DFT results

1. (331)-oriented CoCuGa₂ surface [Fm3̄m, cubic]: DFT (r2SCAN) workfunction 4.6 eV
2. stibnite Sb₂S₃, vacancy on the S sublattice, Wyckoff position 4c at (0.2, 0.25, 0.31), growth conditions giving the defect its lowest formation energy: r²SCAN+rVV10 with HSE06 band edges (remark: further charges may be stable) defect formation energy at the valence band maximum (q = +2) -1.12 eV, defect formation energy at the valence band maximum (q = 0) 1.19 eV
3. W₂Se₃S [P6̄m2, hexagonal], at a temperature of 300 K: r²SCAN+rVV10 median MFP of heat-carrying phonons 230 nm, median group speed of heat-conducting phonon modes 2.6 km/s, median phonon lifetime (heat-carrying modes) 62 ps
4. MnFeCoNi₅ [Amm2, orthorhombic]: HSEsol DOS near EF (about ±0.2 eV) 0.174 states/eV per atom, spin polarization near the Fermi level 16.07 %, max. atomic spin moment ms 3.828 Bohr magnetons
5. amorphous Sn78Zn15Ga7 oxide: r²SCAN+rVV10 (remark: a learned potential made the glass; this method failed its lab check; its conductivities tend to be low) 600 K thermal conductivity by the Allen-Feldman (AF) method 0.913 W/mK
6. Hf₂AlSi₂ [Immm, orthorhombic], +0.8% (010) biaxial strain: SG4 cell volume per atom 17 Å^3/atom
7. Sr₂HfPtO₆ [C2/m, monoclinic], neutral native Pt interstitial, 30 atoms per supercell, pure elements as reference: MS0 (remark: doubtful: it includes the strain energy of another functional's geometry) formation energy 6.4 eV
8. RbLiMo₃O₁₀ [Pnma, orthorhombic], Liᵢ diffusion, ion charge: 1, path: the easiest: r²SCAN on a learned potential's paths E_mig 0.51 eV
9. Cs₂AgBaCl₅ [Cmc2₁, orthorhombic]: r²SCAN + spin-orbit coupling r2SCAN band gap with spin-orbit coupling 3.50 eV
10. Pr₉Sb₅O₅ [P4/n, tetragonal]: r²SCAN+rVV10 (remark: metallic, and in good metals electrons carry most of the heat) bulk-to-shear modulus ratio 2.04, longitudinal wave velocity 4.42 km/s, transverse wave speed cT 2.40 km/s, mean sound speed 2.68 km/s, Debye characteristic temperature 270 K, minimal lattice thermal conductivity (k_min) 0.59 W/mK
11. Fe₃Co₂Ir₃ [P4mm, tetragonal]: DFT (r2SCAN) cell volume per atom 13 Å^3/atom
12. Ag₂CoGeSe₄ [Pmn2₁, orthorhombic], all spins aligned parallel: DFT (PBEsol) magnetic moment 0.3 μB/atom